Computed values

PBEsol+DMFT run on Fe [P6/mmm], (11-20) surface, 9.5 Å film finished: γ = 10.86 mJ/(mol K²)
PBEsol+DMFT run on ZnCo3 [P-6m2] finished: γ = 52.04 mJ/(mol K²)